Formula  Space group  Case  Theory  Remark  Result
VW2Se4S2  P3m1  -  r2SCAN + SOC  -  V orbital magnetic moment (spin quantization axis along a) -0.007 μB
Pd2InGa  P21  -  DFT-r2SCAN  -  unscreened free-carrier plasma energy ħω_p 4.88 eV; minimum unscreened plasma energy over polarizations 4.74 eV; lowest bulk plasmon energy 12.55 eV; Q<sub>LSP</sub> (−ε′/ε″) at 633 nm 0.16; solar absorptance of an opaque sample 39 %; visible light transmittance of a 10 nm film 21 %
Ga3AlN3As  Pm  -  SOGGA11  -  density of electronic states g(E) within roughly 0.2 eV on either side of the Fermi level 0.065 states/eV per atom
CdS<sub>0.5</sub>Te<sub>0.5</sub>  P6<sub>3</sub>mc  substitutionally disordered alloy  r2SCAN+rVV10  -  mixing enthalpy ΔH<sub>mix</sub> 29.9 meV/atom; alloy interaction parameter 0.239 eV per shared site; density ρ 5.42 g/cm^3; unit-cell volume increase over the Vegard value -0.5 %
a-SiAlO<sub>x</sub> (Si:Al = 61:39)  -  -  r2SCAN+rVV10  a learned potential made the glass  density ρ 2.39 g/cm^3
orthorhombic silicon diphosphide  Pbam  -  r2SCAN + SOC  -  intrinsic thermopower at 900 K with a scattering rate proportional to the density of states -466 uV/K
Y<sub>2</sub>NS  R3m  -  DFT-r2SCAN  -  CIELAB lightness L* 62; CIELAB a* -6; CIELAB b* 15; metric chroma C*<sub>ab</sub> 16
Hf<sub>6</sub>MnRh<sub>5</sub>  Immm  -  DFT-r2SCAN  -  ΔH<sub>f</sub> -0.8 eV per atom
Ti4CrWAl2Ga2  Pm  4 + 4 superlattice  DFT-PBEsol  -  ΔH<sub>f</sub> -0.2 eV per atom
Li<sub>4</sub>TeO<sub>5</sub>  P-1  -  DFT-r2SCAN  -  density ρ 4.29 g/cm^3; energy relative to the most stable decomposition products -45 meV/atom; cohesion energy 4.19 eV per atom
Fe3Ga2Si3  P-1  -  DFT-r2SCAN  -  second-order elastic constant C<sub>45</sub> -8.6 GPa; second-order elastic constant C<sub>46</sub> 4.0 GPa; second-order elastic constant C<sub>56</sub> -1.5 GPa
HfMoC2  R3m  -  DFT-r2SCAN  -  ΔH<sub>f</sub> -0.5 eV per atom
Li2Pt2Sn  P-1  -  r2SCAN+rVV10  -  compression modulus 113 GPa
Ag<sub>6</sub>MnF<sub>12</sub>  R-3  -  r2SCAN+U  -  spontaneous magnetization 0.042 T; spin polarisation at the Fermi level 100 %
defect chalcopyrite cadmium indium telluride  I-4  at 300 K  r2SCAN+rVV10  -  intragranular κ<sub>lat</sub> along the a axis (grain size 100 nm) 1.6 W/m-K; b-axis lattice thermal conductivity of a single 100 nm grain 1.6 W/m-K; c-axis κ<sub>ph</sub> within one 100 nm crystallite 1.7 W/m-K
YScIn<sub>2</sub>O<sub>6</sub>  R3  -  DFT-HSE06  -  calculated smallest valence-to-conduction band separation at the same k-point 4.32 eV; calculated E<sub>g</sub>^SOC 4.31 eV